{"compound": "Ru4NbTa3", "space_group": "#44", "method": "PET-OMAD-S (machine-learned potential)", "unit cell volume [Å³]": 247.3, "number of formula units Z": 2, "volume per atom [Å³]": 15.45}
{"compound": "GaCdKAs2", "space_group": "#62", "method": "HSE06+D3", "unit cell volume (Z = 4) [Å³]": 483.4}
{"compound": "PaTe", "space_group": "#221", "method": "r2SCAN+rVV10", "unit cell volume (2 atoms) [Å³]": 53.20}
{"compound": "MnK4O3I2", "space_group": "#12", "method": "r2SCAN+rVV10", "unit cell volume [Å³]": 1096, "number of atoms in the cell": 40}
{"compound": "Sn3Bi2Br6", "space_group": "#166", "method": "vdW-DF-cx", "unit cell volume (hexagonal axes, 33 atoms) [Å³]": 1130}
{"compound": "Tl7Hg2", "space_group": "#12", "method": "r2SCAN+rVV10", "unit cell volume (Z = 2) [Å³]": 505.1}
{"compound": "Li2KSbS4", "space_group": "#121", "method": "DFT (PBEsol)", "unit cell volume (Z = 2) [Å³]": 372.3, "volume per atom [Å³]": 23.27}
{"compound": "ZnMgSe2", "space_group": "#51", "method": "PET-MAD-S 1.6 (machine-learned potential)", "unit cell volume [Å³]": 180.7, "number of atoms in the cell": 8}
{"compound": "TaNbO5", "space_group": "P21/m", "method": "SevenNet-l3i5 (machine-learned potential)", "unit cell volume [Å³]": 201.7, "number of formula units Z": 2}
{"compound": "Ti4CuHg3", "space_group": "I4/mmm", "method": "HSE06 hybrid DFT", "unit cell volume (16 atoms) [Å³]": 281.7}
{"compound": "ScBi2LuO6", "space_group": "#146", "method": "r2SCAN+D4", "unit cell volume (hexagonal axes, Z = 3) [Å³]": 429.6}
{"compound": "Mn2AsCl", "space_group": "#99", "method": "rev-vdW-DF2", "unit cell volume (Z = 1) [Å³]": 81.15, "volume per atom [Å³]": 20.29}
{"compound": "In2AgIr2Mg5", "space_group": "#127", "method": "r2SCAN meta-GGA", "unit cell volume [Å³]": 378.6, "number of atoms in the cell": 20, "volume per atom [Å³]": 18.93}
{"compound": "BeZn2O3", "space_group": "#9", "method": "r2SCAN meta-GGA", "unit cell volume [Å³]": 236.2, "number of formula units Z": 4}
{"compound": "Ti2CaSrO6", "space_group": "#107", "method": "MACE-MPA-0 (machine-learned potential)", "unit cell volume (20 atoms) [Å³]": 245.0}
{"compound": "Ni2TiIn", "space_group": "Fm-3m", "method": "optB86b-vdW", "unit cell volume [Å³]": 224.5, "number of atoms in the cell": 16, "volume per atom [Å³]": 14.03}